Simulation summary

* Br1 Cs4 F1 H2 (Pmmm): DFT-PBEsol unit cell volume (8 atoms) 277.1 Å³
* Au1 C4 Li1 Sr1 (P1): DFT-r2SCAN unit cell volume (Z = 1) 121.8 Å³
* WIrCu4 (F-43m): DFT-r2SCAN unit cell volume 294.1 Å³, number of formula units Z 4, volume per atom 12.25 Å³
* Cu2 Pd1 V1 (I4/mmm): SevenNet-0 (machine-learned potential) unit cell volume (Z = 4) 207.2 Å³, volume per atom 12.95 Å³
* Cl8 F4 K3 Rb1 (I4/mmm): DFT-HSE06 unit cell volume 830.4 Å³, number of formula units Z 2
* Cu1 Sc2 (I4/mmm): r2SCAN+rVV10 unit cell volume 117.2 Å³, number of formula units Z 2, volume per atom 19.54 Å³
* cubic perovskite SrTaO3 (Pm-3m): MACE-MPA-0 (machine-learned potential) unit cell volume 66.98 Å³, number of formula units Z 1
* Al2 Co2 Cu1 Ir1 Mn2 (Fmm2): DFT-PBEsol unit cell volume 777.0 Å³, number of formula units Z 8
* N1 O2 Ti1 Y1 (I212121): mBEEF unit cell volume 230.1 Å³, number of formula units Z 4, volume per atom 11.50 Å³
* AuBe5-type ZrNi5 (F-43m): rVV10 unit cell volume (Z = 4) 306.5 Å³
* Cl6 Cs1 In1 Rb2 (R3): B3PW91 unit cell volume (hexagonal axes) 1132 Å³, number of formula units Z 3
* I4 Li1 Na2 Tl1 (Cmmm): DFT-PBEsol unit cell volume 527.6 Å³, number of atoms in the cell 16
* Bi1 Sb1 Se1 Te2 (P2/m): DFT (LDA) unit cell volume 304.1 Å³, number of atoms in the cell 10, volume per atom 30.41 Å³
* Ge2 Si1 (P-3m1): DFT-r2SCAN unit cell volume (6 atoms) 130.9 Å³
* tetragonal tantalum (P-421m): DFT-r2SCAN unit cell volume 552.9 Å³, number of atoms in the cell 30
* rhombohedral BTO: PBEsol+U (remark: doubtful) unit cell volume (hexagonal axes) 191.3 Å³, number of atoms in the cell 15
* beta-FeB (Pnma): DFT-PBEsol unit cell volume (Z = 4) 62.48 Å³
* Ni2 Si2 Ti1 (I4/mmm): DFT-PBEsol unit cell volume (Z = 2) 126.2 Å³
* Ca1 I3 In1 (R3m): vdW-DF3-opt1 unit cell volume (hexagonal axes) 674.9 Å³, number of atoms in the cell 15, volume per atom 44.99 Å³
* Ti2GaSb3 (P-4m2): DFT-PBEsol unit cell volume 118.3 Å³, number of atoms in the cell 6, volume per atom 19.72 Å³
* Mg1 S3 (Pmm2): PET-OMat-S (machine-learned potential) unit cell volume 76.10 Å³, number of atoms in the cell 4
* Si3 Sn2 (R3m): PET-OMat-S (machine-learned potential) unit cell volume (hexagonal axes) 789.6 Å³, number of formula units Z 6
* Cu1 Li1 Na2 O2 (I4/mmm): PET-MAD-S 1.6+D3(BJ) (machine-learned potential) unit cell volume (12 atoms) 161.4 Å³, volume per atom 13.45 Å³
* Ag2 Mg3 Pt1 (P-3m1): DFT-r2SCAN unit cell volume (Z = 2) 204.6 Å³
* I6 In1 K3 Tl2 (Cm): DFT-r2SCAN unit cell volume 1068 Å³, number of atoms in the cell 24
* C1 Hf1 Zr1 (R3m): SevenNet-l3i5 (machine-learned potential) unit cell volume (hexagonal axes, 9 atoms) 157.1 Å³
* Ir3 Rh1 (I4/mmm): DFT-PBEsol unit cell volume (Z = 4) 222.4 Å³, volume per atom 13.90 Å³
* Mo3 W4 (Fmm2): PET-OMAD-S (machine-learned potential) unit cell volume (Z = 4) 435.5 Å³
* half-Heusler NbRhSn: SCAN unit cell volume (Z = 4) 231.2 Å³, volume per atom 19.27 Å³
* bismuth sodium titanate (NaBiTi2O6) (C2/m): r2SCAN+D3(BJ)-ATM unit cell volume 301.7 Å³, number of atoms in the cell 20, volume per atom 15.08 Å³
* Cu1 Mn1 O6 W1 (P42nm): r2SCAN+U unit cell volume (Z = 2) 185.0 Å³
* potassium hexaiodotellurate (K2TeI6) (R-3): rVV10 unit cell volume (hexagonal axes, Z = 3) 1138 Å³